Calculated properties

LiAsSe2 (Cc), As on Li's site, in the growth that favours it most / r²SCAN with HSE06 band edges (remark: further charges may be stable) / formation energy E_f of the defect with charge +2 for a Fermi level at the top of the valence band: -0.70 eV / formation energy E_f of the defect with charge +1 for a Fermi level at the top of the valence band: 0.50 eV / formation energy E_f of the defect with charge 0 for a Fermi level at the top of the valence band: 1.76 eV
As2Se3 (C2/m), Cr substituting for As, site 4i at 0.3 0 0.86, in the growth that favours it most / r²SCAN+rVV10 with HSE06 band edges / formation energy E_f of the defect with charge +3 for a Fermi level at the top of the valence band: 0.81 eV / formation energy E_f of the defect with charge +2 for a Fermi level at the top of the valence band: 0.90 eV / formation energy E_f of the defect with charge 0 for a Fermi level at the top of the valence band: -0.09 eV
BaYCuTe3 (Cmcm), F substituting for Te, site 8f at 0 0.36 0.56, in the growth that favours it most / r²SCAN+rVV10 with HSE06 band edges / formation energy E_f of the defect with charge +1 for a Fermi level at the top of the valence band: 1.25 eV / formation energy E_f of the defect with charge 0 for a Fermi level at the top of the valence band: 2.38 eV / formation energy E_f of the defect with charge -1 for a Fermi level at the top of the valence band: 4.26 eV
Mg2CdZnSe4 (I-42m), Ce substituting for Cd, in the growth that favours it most / r²SCAN+rVV10 with HSE06 band edges (remark: further charges may be stable) / formation energy E_f of the defect with charge +2 for a Fermi level at the top of the valence band: -0.06 eV / formation energy E_f of the defect with charge +1 for a Fermi level at the top of the valence band: -0.24 eV
ZnTe (F-43m), N on Te's site, in the growth that favours it most / r²SCAN+rVV10 with HSE06 band edges / formation energy E_f of the defect with charge 0 for a Fermi level at the top of the valence band: 2.83 eV / formation energy E_f of the defect with charge -1 for a Fermi level at the top of the valence band: 2.90 eV
Mg3TeO6 (R-3), Cl substituting for O, site 18f at 0.03 0.2 0.4, in the growth that favours it most / r²SCAN with HSE06 band edges / formation energy E_f of the defect with charge +1 for a Fermi level at the top of the valence band: -0.46 eV / formation energy E_f of the defect with charge 0 for a Fermi level at the top of the valence band: 3.71 eV / formation energy E_f of the defect with charge -1 for a Fermi level at the top of the valence band: 8.01 eV
orthorhombic LaInO3, Co substituting for In, in the growth that favours it most / r²SCAN with HSE06 band edges / formation energy E_f of the defect with charge +3 for a Fermi level at the top of the valence band: -1.72 eV / formation energy E_f of the defect with charge +1 for a Fermi level at the top of the valence band: -0.75 eV / formation energy E_f of the defect with charge 0 for a Fermi level at the top of the valence band: 0.75 eV / formation energy E_f of the defect with charge -1 for a Fermi level at the top of the valence band: 2.94 eV / formation energy E_f of the defect with charge -2 for a Fermi level at the top of the valence band: 7.35 eV
Sr3SnAs4 (Pnma), vacant Sn site, in the growth that favours it most / r²SCAN+rVV10 with HSE06 band edges (remark: further charges may be stable) / formation energy E_f of the defect with charge +2 for a Fermi level at the top of the valence band: 0.34 eV / formation energy E_f of the defect with charge +1 for a Fermi level at the top of the valence band: 0.71 eV / formation energy E_f of the defect with charge 0 for a Fermi level at the top of the valence band: 0.44 eV / formation energy E_f of the defect with charge -2 for a Fermi level at the top of the valence band: 2.04 eV
Sr2CoTaO6 (Fm-3m), interstitial H, in the growth that favours it most / r²SCAN with HSE06 band edges / formation energy E_f of the defect with charge +1 for a Fermi level at the top of the valence band: -1.15 eV / formation energy E_f of the defect with charge 0 for a Fermi level at the top of the valence band: 1.83 eV
orthorhombic MgGeN2 (Pna21), C substituting for N, site 4a at 0.1 0.14 0.41, in the growth that favours it most / r²SCAN with HSE06 band edges / formation energy E_f of the defect with charge +3 for a Fermi level at the top of the valence band: 2.15 eV / formation energy E_f of the defect with charge +2 for a Fermi level at the top of the valence band: 2.67 eV / formation energy E_f of the defect with charge +1 for a Fermi level at the top of the valence band: 2.06 eV / formation energy E_f of the defect with charge 0 for a Fermi level at the top of the valence band: 2.74 eV / formation energy E_f of the defect with charge -1 for a Fermi level at the top of the valence band: 4.74 eV
perovskite SrBiO3, F substituting for O, site 4e at 0.34 0.04 0.24, in equilibrium with the phases into which the crystal would decompose / r²SCAN with HSE06 band edges (remark: further charges may be stable) / formation energy E_f of the defect with charge +1 for a Fermi level at the top of the valence band: 0.24 eV / formation energy E_f of the defect with charge -1 for a Fermi level at the top of the valence band: 1.91 eV
BaSrO2 (R-3m), Fe substituting for Sr, in the growth that favours it most / r²SCAN with HSE06 band edges / formation energy E_f of the defect with charge 0 for a Fermi level at the top of the valence band: 1.79 eV / formation energy E_f of the defect with charge -1 for a Fermi level at the top of the valence band: 5.74 eV
Al2SiO5 (Pnnm), Ti substituting for Al, site 4e at 0 0 0.24, in the growth that favours it most / r²SCAN with HSE06 band edges / formation energy E_f of the defect with charge +1 for a Fermi level at the top of the valence band: -3.20 eV / formation energy E_f of the defect with charge 0 for a Fermi level at the top of the valence band: 0.75 eV / formation energy E_f of the defect with charge -1 for a Fermi level at the top of the valence band: 6.76 eV / formation energy E_f of the defect with charge -2 for a Fermi level at the top of the valence band: 14.12 eV
AuInS (P21/c), In on the S site, in the growth that favours it most / r²SCAN with HSE06 band edges (remark: further charges may be stable) / formation energy E_f of the defect with charge -3 for a Fermi level at the top of the valence band: 6.69 eV
frankdicksonite (BaF2), interstitial Li, in the growth that favours it most / r²SCAN with HSE06 band edges (remark: further charges may be stable) / formation energy E_f of the defect with charge +1 for a Fermi level at the top of the valence band: -5.65 eV / formation energy E_f of the defect with charge 0 for a Fermi level at the top of the valence band: 2.08 eV
t-ZrO2, S substituting for O, in the growth that favours it most / r²SCAN with HSE06 band edges (remark: further charges may be stable) / formation energy E_f of the defect with charge +4 for a Fermi level at the top of the valence band: -6.42 eV / formation energy E_f of the defect with charge +3 for a Fermi level at the top of the valence band: -3.65 eV / formation energy E_f of the defect with charge +1 for a Fermi level at the top of the valence band: 1.25 eV / formation energy E_f of the defect with charge 0 for a Fermi level at the top of the valence band: 2.83 eV